I-42d CuPN2(101) on I-42m Cu2CdSiTe4(001) by r2SCAN+rVV10 => work of separation 1.27 J/m², shortest distance across 1.93 Å, interface dipole 0.48 eV
Co1 K2 O2 [P21/c] by r2SCAN+U => elastic constant (C46) 3.5 GPa
Co1 Ni2 O24 P6 Ti3 [P1] by r2SCAN+U => log moment slope with log volume 0.00, hydrostatic bulk modulus 139 GPa
orthorhombic Sr2Si(100) grown on cubic InSb(110) by r2SCAN+rVV10 with HSE06 band edges => valence offset (film less substrate) -0.22 eV, conduction offset (film less substrate) 0.48 eV
chromium(III) nitride [P-6m2] by r2SCAN meta-GGA => formation energy -0.53 eV per atom; vs experiment: CrN (rock salt (B1), Fm-3m): formation enthalpy = -0.611 eV/atom (298 K)
α-zinc diphosphide, Se(P) center, 8b site (0.01, 0.02, 0.37) by r2SCAN with HSE06 band edges => zero phonon line (hole capture at charge 0) 1.53 eV, mean phonon energy (hole capture at charge 0) 23 meV
P6 Sc1 Y5 [C2/m] by r2SCAN meta-GGA (remark: metallic, and in good metals electrons carry most of the heat) => bulk over shear modulus 1.42, longitudinal sound speed 6.49 km/s, transverse sound speed 3.91 km/s, mean sound speed 4.32 km/s, Debye temperature 458 K, minimum lattice thermal conductivity 1.0 W/(m K)
Ag3 Se8 Y3 Zr1 [R-3m] by r2SCAN+rVV10 => energy above hull 49 meV/atom, cohesive energy 4.75 eV/atom, density 5.84 g/cm³
Cl4 Cu1 Li3 [R3m] by vdW-DF2 => volume 21.2 Å³ per atom
ordered Hf0.5Zr0.5Au [P4mm] by r2SCAN meta-GGA (remark: metallic, and in good metals electrons carry most of the heat) => electronic thermal conductivity by Wiedemann Franz at 300 K 43 W/(m K), bulk over shear modulus 2.26, longitudinal sound speed 4.04 km/s, transverse sound speed 2.13 km/s, mean sound speed 2.38 km/s, Debye temperature 263 K, minimum lattice thermal conductivity 0.64 W/(m K)
F2 O1 Se1 Sm2 [P63/m], 300 K by r2SCAN meta-GGA => cubic forces at classical thermal displacements percent of harmonic 16, four phonon percent of heat carrying phonons scattering 4, tunnelling percent of conductivity 10
cotunnite-type calcium dihydride by optB88-vdW => calculated least direct gap 3.87 eV